Simulation summary

formula & space group & method & remark & result \\
\hline
Zr$_4$Pd$_2$BiSb$_5$ & I$\bar{4}$2m & PET-OMat-S (machine-learned potential) & - & volume of the conventional unit cell 553.8 Å³; number of formula units Z 2 \\
ordered Zr$_{0.75}$Ti$_{0.25}$S$_2$ & Pmm2 & SevenNet-0 (machine-learned potential) & doubtful: it relaxed to a cell whose proportions differ from the given one's by over 8% & volume of the conventional unit cell 323.2 Å³; number of atoms in the cell 12 \\
BePd2S3 & P-4m2 & r²SCAN & - & volume of the conventional unit cell (12 atoms) 208.3 Å³; volume per atom 17.36 Å³ \\
Co$_2$Ni$_2$CuRu$_2$ & Pm & SevenNet-0 (machine-learned potential) & - & volume of the conventional unit cell (Z = 2) 167.0 Å³ \\
tetragonal thallium indium diselenide & - & r²SCAN & - & volume of the conventional unit cell 461.6 Å³; number of formula units Z 4 \\
Co$_2$AuCuSn$_4$ & P$\bar{3}$m1 & AM05 & - & volume of the conventional unit cell (8 atoms) 144.1 Å³; volume per atom 18.01 Å³ \\
Mg$_7$(PO$_4$)$_2$(OH)$_8$ & P2$_1$/c & r²SCAN & - & volume of the conventional unit cell 582.8 Å³; number of atoms in the cell 66 \\
Sr$_3$Al$_8$ & Immm & r²SCAN & - & volume of the conventional unit cell 548.7 Å³; number of atoms in the cell 22 \\
BaNbO$_2$N & P4mm & r2SCAN+rVV10 & - & volume of the conventional unit cell 71.95 Å³; number of atoms in the cell 5 \\
Sn$_2$SSe$_2$Te & P3m1 & PBE+D3(BJ) & - & volume of the conventional unit cell 154.9 Å³; number of atoms in the cell 6 \\
ordered Mg$_{0.5}$Cd$_{0.5}$O & P4/mmm & MACE-MPA-0 (machine-learned potential) & - & volume of the conventional unit cell 47.97 Å³; number of atoms in the cell 4 \\
Ru$_3$Pt & Pm$\bar{3}$m & CHGNet 0.3.0 (machine-learned potential) & - & volume of the conventional unit cell 57.72 Å³; number of atoms in the cell 4 \\
L12 ScPd3 & Pm-3m & DFT-LDA & - & volume of the conventional unit cell 59.50 Å³; number of atoms in the cell 4 \\
CuBS$_2$ & I$\bar{4}$2d & PET-OMat-S (machine-learned potential) & - & volume of the conventional unit cell (16 atoms) 227.2 Å³; volume per atom 14.20 Å³ \\
Ni$_2$Zn$_2$B & C2/m & r²SCAN & - & volume of the conventional unit cell (20 atoms) 213.6 Å³; volume per atom 10.68 Å³ \\
trigonal Ba2CrRuO6 & P-3m1 & r²SCAN & - & volume of the conventional unit cell 141.7 Å³; number of formula units Z 1; volume per atom 14.17 Å³ \\
Cd2HgZnSTe3 & Amm2 & PBEsol+U & - & volume of the conventional unit cell (16 atoms) 479.5 Å³; volume per atom 29.97 Å³ \\
In$_3$Ga$_3$S$_3$Te$_2$Se & P31m & DFT-LDA & - & volume of the conventional unit cell (Z = 1) 313.5 Å³ \\
Ca$_3$Cd$_2$ & P$\bar{3}$m1 & DFT-LDA & - & volume of the conventional unit cell 146.9 Å³; number of atoms in the cell 5 \\
NiAs-type NiTe & P63/mmc & r²SCAN & - & volume of the conventional unit cell 73.04 Å³; number of atoms in the cell 4; volume per atom 18.26 Å³ \\
MgMn3CrO8 & Cm & r2SCAN+U & - & volume of the conventional unit cell (Z = 2) 284.4 Å³ \\
Sr2YSbO6 & C2/m & r²SCAN & - & volume of the conventional unit cell (20 atoms) 281.8 Å³; volume per atom 14.09 Å³ \\
FeN (iron mononitride) & I4/mmm & PET-OMat-S (machine-learned potential) & - & volume of the conventional unit cell (4 atoms) 32.84 Å³ \\
Ga$_2$O$_3$ (gallium oxide) & R3m & r2SCAN+D3(BJ)-ATM & - & volume of the conventional unit cell (hexagonal axes, 15 atoms) 152.0 Å³ \\